| Crystal | Symmetry | Method | Electron–phonon coupling constant λ | Relative contribution of the three lowest phonon branches to λ [%] | Superconducting Tc [K] | Anisotropic Tc [K] | Electronic specific heat coefficient γ including electron-phonon enhancement [mJ/(K² mol of formula units)] | Spin-summed density of states at the Fermi energy [per eV per atom] |
|---|---|---|---|---|---|---|---|---|
| trigonal TiTaN | P3m1 | r²SCAN | 0.21 | 44 | 0.00 | 0.00 | 2.1 | 0.25 |